crystal & symmetry & method & remark & result \\
\hline
Cs2Na2HfTe4 & C222 & DFT-PBEsol & - & unit cell volume (Z = 2) 760.1 Å³ \\
Cs2K5O2Br3 & I4/mmm & r2SCAN+rVV10 & - & unit cell volume 753.1 Å³; number of atoms in the cell 24 \\
ZrAu2Al & Immm & DFT-r2SCAN & - & conventional cell volume 144.4 Å³; number of formula units Z 2 \\
Cu4CoPtNi2 & P4/mmm & MACE-MPA-0 (machine-learned potential) & - & unit-cell volume 97.05 Å³; number of atoms in the cell 8 \\
Co2Ni5Pt3Cu6 & P1 & DFT-r2SCAN & doubtful & volume of the unit cell (16 atoms) 191.9 Å³; volume per atom 12.00 Å³ \\
Al2SeSBr2 & P-1 & DFT (LDA) & doubtful: it relaxed to a cell whose proportions differ from the given one's by over 8% & unit cell volume 303.7 Å³; number of atoms in the cell 12 \\
ordered Ba1.5Ca0.5Ti2O5 & I4/mmm & HISS & - & cell volume V (36 atoms) 496.6 Å³ \\
tin monoselenide (SnSe) & P6_3/mmc & r2SCAN+rVV10 & - & unit cell volume 108.5 Å³; number of atoms in the cell 4 \\
CoCu8 & P-3m1 & DFT-r2SCAN & - & cell volume V (Z = 1) 102.5 Å³ \\
Ti3InN & Cmcm & DFT-r2SCAN & - & cell volume V 300.0 Å³; number of formula units Z 4; volume per atom 15.00 Å³ \\
Ta2RuNi5 & Cmmm & SevenNet-l3i5 (machine-learned potential) & - & volume of the unit cell 207.1 Å³; number of atoms in the cell 16 \\
Al3P2As & I-4m2 & PBEsol+D3(BJ) & - & conventional cell volume 249.5 Å³; number of formula units Z 2 \\
Zr3NbN3 & Cmcm & DFT-r2SCAN & - & cell volume 372.1 Å³; number of atoms in the cell 28; volume per atom 13.29 Å³ \\
TlCd2SbTe4 & R-3m & r2SCAN+rVV10 & - & unit cell volume (hexagonal axes) 828.2 Å³; number of atoms in the cell 24 \\
SrScRu2Ge2 & P4mm & PET-OMAD-S (machine-learned potential) & - & conventional cell volume (Z = 1) 123.0 Å³; volume per atom 20.50 Å³ \\
C24H15BiF6O8S8 & P-1 & SevenNet-l3i5+D3(BJ) (machine-learned potential) & - & conventional cell volume (Z = 1) 722.8 Å³; volume per atom 11.66 Å³ \\
Ga4SeS3 & Cm & PBE+D3(BJ) & - & unit cell volume 360.4 Å³; number of atoms in the cell 16 \\
h-LuFeO3 & P6_3cm & DFT-PBE & - & unit cell volume (Z = 6) 361.0 Å³; volume per atom 12.03 Å³ \\
Sr2Ca2P2S & I4/mmm & DFT (LDA) & - & unit cell volume 383.1 Å³; number of atoms in the cell 14; volume per atom 27.36 Å³ \\
TiSnO4 & Cmmm & rigid-ion Morse (force field) & - & volume of the unit cell (12 atoms) 134.4 Å³ \\
L10 PdAg & P4/mmm & DFT-r2SCAN & - & conventional cell volume (Z = 1) 31.98 Å³ \\
tantalum metal (Ta) & Im-3m & DFT-PBE & - & volume of the conventional unit cell (2 atoms) 36.62 Å³ \\
TiVIr6 & P-6m2 & DFT (LDA) & - & conventional cell volume (Z = 1) 109.8 Å³ \\
Ba2Cu2BiSbF2 & P4mm & DFT-PBEsol & - & unit cell volume 180.7 Å³; number of atoms in the cell 8 \\
SrTaIr & P4/nmm & MS-B86bl & - & conventional cell volume (Z = 2) 157.1 Å³ \\
HfZrTiGeO8 & I-4 & DFT-PBEsol & - & conventional cell volume (Z = 2) 250.0 Å³ \\
K2TaNbO6 & C2 & DFT-PBEsol & - & conventional cell volume 313.4 Å³; number of formula units Z 2 \\
Nb2Co2AlSb & I-42d & DFT-PBE & - & volume of the unit cell (24 atoms) 402.5 Å³ \\
Ti4RhPd & P4/mmm & OFR2 & - & conventional cell volume (Z = 1) 92.06 Å³ \\
YNiC2 & P4/nmm & DFT-r2SCAN & - & conventional cell volume 92.16 Å³; number of atoms in the cell 8 \\
Cs2AgAuCd2Se4 & C2/m & SevenNet-0 (machine-learned potential) & - & volume of the unit cell (20 atoms) 666.7 Å³ \\
Pb2HfTiO6 & Fm-3m & DFT-PBEsol & - & unit-cell volume 518.0 Å³; number of formula units Z 4 \\